Task: estimate the r²SCAN+rVV10 with HSE06 band edges result for Na (111) on top of AlN (0001)A, coincidence cell 3 (remark: this method failed a lab check: a barrier's change between two metals on one substrate).
Answer: electron injection barrier 2.31 eV and hole injection barrier 3.33 eV

Task: estimate the r²SCAN+rVV10 with HSE06 band edges result for TiB2 (10-12) on top of InGaSb2 (112) [zincblende (110)] (remark: this method failed a lab check: a barrier's change between two metals on one substrate).
Answer: electron injection barrier 0.0921 eV and hole injection barrier 0.0204 eV

Task: estimate the r²SCAN+rVV10 with HSE06 band edges result for Pbcn Mo2C(010) on R-3m B6P(10-11) (remark: this method failed a lab check: a barrier's change between two metals on one substrate).
Answer: electron injection barrier 1.42 eV and hole injection barrier 1.78 eV

Q: What does r²SCAN+rVV10 with HSE06 band edges give for Ti5Al2C3 (0001) on top of Lu2WO6 (101) (remark: this method failed a lab check: a barrier's change between two metals on one substrate)?
A: The electron injection barrier is 0.398 eV and the hole injection barrier is 4.34 eV.

Q: What does r²SCAN+rVV10 with HSE06 band edges give for Im-3m Mo(110) on P42/nmc ZrO2(100) (remark: this method failed a lab check: a barrier's change between two metals on one substrate)?
A: The electron injection barrier is 1.39 eV and the hole injection barrier is 4.31 eV.

Task: estimate the r²SCAN+rVV10 with HSE06 band edges result for P63/mmc Nb2AlC(0001) on Pnma SrHfO3(001) (remark: this method failed a lab check: a barrier's change between two metals on one substrate).
Answer: electron injection barrier 1.26 eV and hole injection barrier 4.48 eV

Task: estimate the r²SCAN with HSE06 band edges result for Mg2Au on Ge(001) (remark: this method failed its lab check).
Answer: electron injection barrier 0.53 eV and hole injection barrier 0.12 eV

Q: What does r²SCAN+rVV10 with HSE06 band edges give for Sn (100) on top of Cu2ZnGeSe4 (001), coincidence cell 2 (remark: this method failed a lab check: a barrier's change between two metals on one substrate)?
A: The electron injection barrier is 0.242 eV and the hole injection barrier is 0.554 eV.